Q: What does SevenNet-l3i5 (machine-learned potential) give for WC-type NbN (+1.5% [11-20]/[1-100] shear strain)?
A: The energy relative to the unstrained cell is 1.130 meV/atom and the shear stress is 2.164 GPa.

Q: What does r2SCAN+rVV10 give for C12H19NNiSi (space group P-1, No. 2)?
A: The elastic constant (C11) is 15.5 GPa, the elastic constant (C12) is 9.3 GPa, the elastic constant (C13) is 7.4 GPa, the elastic constant (C22) is 19.6 GPa, the elastic constant (C23) is 6.5 GPa and the elastic constant (C33) is 18.3 GPa.

Q: What does r2SCAN+rVV10 give for sodium chloride (100) grown on indium phosphate (010), coincidence cell 2?
A: The work of separation is 0.660 J/m², the shortest distance across is 2.17 Å and the interface dipole is -1.57 eV.

Task: estimate the r2SCAN meta-GGA result for Ba2 Ge1 Si3 (space group Fmmm, No. 69).
Answer: mean Bader basin volume (Ba) 27.9 Å³, mean Bader basin volume (Ge) 27.1 Å³ and mean Bader basin volume (Si) 25.0 Å³

Q: What does r2SCAN meta-GGA give for the (10-2) face of Ir1 O6 Y2 (space group P21/c, No. 14)?
A: The surface ionization energy is 6.49 eV.

Q: What does r2SCAN meta-GGA give for Cu2 F1 Nb1 O4 (space group Pma2, No. 28)?
A: The volume is 13.0 Å³ per atom.

Q: What does HSE06 hybrid DFT give for La1 Mo1 N3 (space group P21/m, No. 11)?
A: The volume is 16.7 Å³ per atom.

Task: estimate the MACE-MPA-0 (machine-learned potential) result for Hg2 Mg3 Se5 (space group I-4m2, No. 119).
Answer: elastic constant C44 22.89 GPa, Poisson's ratio (Hill average) 0.333, longitudinal speed of sound in a polycrystal 3.506 km/s, transverse speed of sound in a polycrystal 1.754 km/s and elastic Debye temperature 191.3 K

Q: What does r2SCAN meta-GGA give for the (111) face of fluorite-type PtGa2 (terminated by Ga over Pt)?
A: The tensile surface stress averaged over directions is -0.6 N/m.

Task: estimate the r2SCAN meta-GGA result for In1 Pd2 Tm1 (space group Fm-3m, No. 225).
Answer: bulk modulus 121 GPa

Task: estimate the HSE06 hybrid DFT result for F11 O1 V3 (space group P1, No. 1).
Answer: computed band gap 3.51 eV

Q: What does r2SCAN+rVV10 with HSE06 band edges give for scandium trialuminide (110) on YCuO2 (11-22), coincidence cell 2 (remark: this method failed a lab check: a barrier's change between two metals on one substrate)?
A: The electron barrier is 0.999 eV and the hole barrier is 2.93 eV.